Within DFT-r2SCAN, a random alloy of V0.5Ni0.5B (Cmcm) is found to have a ΔH_mix of 101.6 meV atom⁻¹, a regular-solution interaction parameter of 0.813 eV per shared site, a D_calc of 6.37 g/cc and a (V − V_Vegard)/V_Vegard of 1.5 %.
Within r2SCAN+rVV10, Cs3NaNp2Se6 (C2/m) is found to have a formation energy relative to the convex hull of 0.0 meV atom⁻¹, an atomisation energy per atom of 4.08 eV per atom, a D_calc of 5.76 g/cc and a ΔE_f with SOC of -1.613 eV per atom.
a Ta2Ni/GaN(0001) stack was studied in DFT-r2SCAN, where its areal energy density of the interface equals 0.78 J/m^2.
Within DFT-HSE06, the Li_Mg defect in β-magnesium pyrovanadate (crystallographic site 2i, (x, y, z) = (0.01, 0.29, 0.08)) (remark: further charges may be stable) is found to have a charge-state transition level (3+/2+) referenced to the VBM of 0.38 eV, a charge-state transition level (3+/2+) under the CBM of 4.14 eV, a charge-state transition level (2+/-) referenced to the VBM of 1.29 eV and a charge-state transition level (2+/-) under the CBM of 3.22 eV.
Within DFT-r2SCAN, Cu2InMg3 (P4/mmm) ((001) in-plane biaxial strain of -1.5%) is found to have a softest optical mode frequency at q = 0 (negative if unstable) of 60.42 cm^-1.
CaMgSn2 (P4/mmm) was studied in DFT-r2SCAN, where its second-order elastic constant C11 equals 68.0 GPa, its second-order elastic constant C12 equals 33.9 GPa, its second-order elastic constant C13 equals 31.3 GPa, its second-order elastic constant C33 equals 90.5 GPa, its second-order elastic constant C44 equals 20.0 GPa and its second-order elastic constant C66 equals 31.3 GPa.
Within r2SCAN+rVV10 with HSE06 band edges, F-43m GaN(100) on Fd-3m Si(111), fit 4 is found to have a valence band lineup (GaN measured from Si) of -1.47 eV and a conduction band lineup (GaN measured from Si) of 0.413 eV. Experiment gives the interface of GaN with Si a valence band offset of 1.8 eV (in size) and a conduction band offset of 0.5 eV (in size).
Within r2SCAN+rVV10 with HSE06 band edges, the SrO2(001)/KTaO3(100) interface is found to have a valence band lineup (SrO2 measured from KTaO3) of 0.33 eV and a conduction band lineup (SrO2 measured from KTaO3) of 1.61 eV.
C2HfTi3 (P-3m1) was studied in DFT-r2SCAN, where its V_zz at the Hf nucleus equals -1.05 ×10²¹ V/m², its Hf quadrupolar asymmetry parameter η_Q equals 0.00, its modulus of the hafnium nuclear quadrupole coupling e²Qq/h equals 85.2 MHz, its highest nuclear quadrupole resonance frequency of hafnium equals 18.3 MHz, its V_zz at the Ti nucleus equals 1.59 ×10²¹ V/m² and its Ti quadrupolar asymmetry parameter η_Q equals 0.27.
IrSF (P3m1) was studied in DFT (LDA) (remark: doubtful: it relaxed to a cell whose proportions differ from the given one's by over 8%), where its softest optical mode frequency at q = 0 (negative if unstable) equals 252.6 cm^-1.
Within DFT-r2SCAN, AgS8Sc5 (F-43m) is found to have a B_0 of 76 GPa.
Ag2O4PbSi (I-4) (at 16 gigapascals) was studied in evGW@r2SCAN, where its calculated band gap E_g equals 2.2 eV.
LaMgNi2 (Pnma) was studied in DFT-r2SCAN, where its B_0 equals 71 GPa.
Ag2InBS4 (I-4) (+3% biaxial strain in the (001) plane) was studied in DFT-r2SCAN, where its relative change in the (001) interplanar spacing equals -4.412 %.
RaAgAmS3 (C2/m) was studied in r2SCAN+rVV10, where its Fermi-level density of states equals 0.38 per eV per atom.
an Y/ZnTe(110) stack was studied in DFT-r2SCAN, where its areal energy density of the interface equals -2.12 J/m^2.